First-principles data

* AgCu2PSe4(213) surface (space group I-42m): r²SCAN (remark: may be polar) surface energy 0.4 J/m2
* Cr8O21 (space group P-1), (012) surface: r²SCAN surface energy 0.2 J/m2
* beryllium nickel oxide (Be15NiO16) (space group P1), (101) surface plane: r²SCAN surface energy 1.4 J/m2
* titanium germanide (TiGe) (space group Pnma), (100) surface plane, Ge termination above Ti: r²SCAN surface energy 2.1 J/m2
* intermetallic Mn5Fe(100) surface (space group Cmmm): r²SCAN surface energy 1.8 J/m2
* CsCaBr3 (space group Cmcm), (100) surface, 4.3 Å film: vdW-DF3-opt1 (remark: doubtful: it includes the strain energy of another functional's geometry) surface energy 0.3 J/m2
* silver vanadium oxide (Ag3VO4) (space group C2/c), (11-1) surface plane, a half-occupied layer of Ag termination above O: r²SCAN surface energy 0.4 J/m2
* tantalum vanadium sulfide (TaVS6) (space group P-1), (010) surface plane: r²SCAN (remark: perhaps lowered by a distortion) surface energy 0.1 J/m2
* Mg2Si2As3P (space group C2), (30-1) surface, ending in As over Mg2Si2AsP: r²SCAN surface energy 0.8 J/m2
* intermetallic Mo3Ir(100) surface (space group Pm-3n): r²SCAN surface energy 3.0 J/m2
* Ag9Cu (space group P4/m), (110) surface, 18.0 Å film: r²SCAN surface energy 1.2 J/m2
* chalcopyrite CdSnP2(101) surface: r²SCAN surface energy 0.7 J/m2
* intermetallic LaNiIn4(112) surface (space group Cmcm), NM calculation: r2SCAN+rVV10 surface energy 1.0 J/m2
* double perovskite Ba2YIrO6(100) surface: r²SCAN surface energy 1.2 J/m2
* SrRh2Sn2 (space group I4/mmm), (100) surface, 8.8 Å film: rev-vdW-DF2 (remark: doubtful: it includes the strain energy of another functional's geometry) surface energy 1.1 J/m2
* Hf2ZnC (space group Cmcm), (001) surface, 8.9 Å film: GGA-PBEsol surface energy 1.9 J/m2
* MgScZr2 (space group Pmm2), (110) surface, 10.3 Å film: HSE (remark: doubtful: it includes the strain energy of another functional's geometry) surface energy 1.4 J/m2
* rutile TiO2(110) surface, O termination above Ti2O2: r²SCAN surface energy 0.7 J/m2; vs measured: TiO2 (rutile, P42/mnm): mean surface energy = 2.2 J/m² (surface enthalpy)